Computed values

At the r2SCAN level, Hf4CN3 (space group Pm-3m) shows an electron-phonon interaction constant λ_el-ph of 0.65, a relative contribution of the three lowest phonon branches to λ of 24 %, a superconducting T_c of 5.5 K, a T_c (anisotropic) of 6.0 K, a McMillan T_c of 6.5 K and an Allen–Dynes T_c of 6.8 K.

According to r2SCAN, SrPd2SnSi (space group P4/nmm) has an electron-phonon interaction constant λ_el-ph of 0.67, a relative contribution of the three lowest phonon branches to λ of 42 %, a superconducting T_c of 2.2 K, a T_c (anisotropic) of 3.0 K, a McMillan T_c of 2.5 K and an Allen–Dynes T_c of 2.6 K.